DFT results

Compound, Symmetry, System, Theory, Remark, Result
Ge3AsP2, No. 12, -, r²SCAN+rVV10, -, V/N 22.2 A^3/atom
Ta7V, No. 47, -0.8% equibiaxial strain in (100), DFT-r2SCAN, -, distance from vanadium to the furthest atom in its first coordination sphere 2.834 Å; relative change in the (100) interplanar spacing 0.979 %
MoTe2O7, No. 14, 600 K, DFT-r2SCAN, -, phonon thermal conductivity 1.1 W/m·K; phonon thermal conductivity of the isotopically pure crystal 1.1 W/m·K; lattice thermal conductivity κL for 100 nm grains 1.0 W/m·K; lattice thermal diffusivity αL 0.43 mm²/s; ρc_v 2.53 MJ/(m³ K); heat-capacity-weighted phonon–phonon linewidth in per cent of frequency 6.9
Fe17O18, No. 2, -, r²SCAN+U, -, C44 66.2 GPa; C55 64.6 GPa; C66 61.4 GPa; C14 1.4 GPa; C15 -8.9 GPa; C16 -10.7 GPa
BaIrPd2In4, No. 166, -, DFT-r2SCAN, -, magnitude of the Pd quadrupole coupling constant 21.1 MHz; highest NQR transition frequency for Pd 6.32 MHz
RbK3Au2Sb2, Pm, -, DFT-PBEsol, -, unit cell dimension a 6.434 Å; lattice parameter b 6.497 Å; c 6.735 Å
Mg6ZrO8, No. 225, "Dy incorporated on the Zr sublattice, optimal growth conditions for forming the defect", r²SCAN with HSE06 band edges, "further charges may be stable; The perfect crystal gains by a distortion that a defect or a carrier set off in another calculation, so it is probably unstable at 0 K, and these numbers are for the undistorted form", defect formation energy of the 0 charge state for EF at the valence band edge 2.94 eV; defect formation energy of the -1 charge state for EF at the valence band edge 4.72 eV
TiVBr6, No. 162, -, r²SCAN+U+rVV10, -, in-plane (ab) electron effective mass 31 mₑ; electron effective mass along [001] 0.73 mₑ